Computed values

Formula & Symmetry & Method & Remark & Result \\
\hline
Al2B6Mg2O & R-3m & r2SCAN & - & magnetic moment 0.00 μB per formula unit \\
RbZr2OTe2 & P4/mmm & PBEsol & - & net moment 0.00 μB/formula unit \\
HfIr6Mo & Fm-3m & r2SCAN & - & total spin moment per formula unit 0.00 μB \\
Bi4S5Te & P2_1/m & r2SCAN & - & total magnetic moment per formula unit 0.00 μB \\
cotunnite F2Sr & - & r2SCAN+rVV10 & - & magnetic moment 0.00 μB per formula unit \\
MgAgAs-type AuScSn & - & r2SCAN & - & net magnetic moment 0.00 μB per formula unit \\
Cu2Se4SnTl2 & P4_2/mcm & r2SCAN+rVV10 & - & total magnetic moment 0.00 μB/formula unit \\
cubic GdNiSb & - & LAK & other calculations of this phase find no net moment & net magnetic moment 7.00 μB/formula unit \\
As2Mn3Ru3Si & P-62m & r2SCAN & - & net moment per formula unit 13.18 μB \\
CoFeGa6 & Cmmm & r2SCAN & - & magnetic moment 0.99 μB per formula unit \\
Cu2S & P42_12 & r2SCAN+D4 & - & total spin moment 0.00 μB/formula unit \\
Co2TaTi & P4/mmm & PBE & - & total spin moment 0.00 μB per formula unit \\
CaBe2N2 & I4/mcm & r2SCAN+rVV10 & - & magnetic moment 0.00 μB per formula unit \\
Ni16O32PoSi7 & R3m & r2SCAN+U & the magnetic order is undecided & magnetic moment 12.00 μB per formula unit \\
TaMnSb & F-43m & r2SCAN & - & net moment 1.00 μB/formula unit \\
Cs2GeLi2O4 & Ibam & r2SCAN & - & magnetic moment per formula unit 0.00 μB \\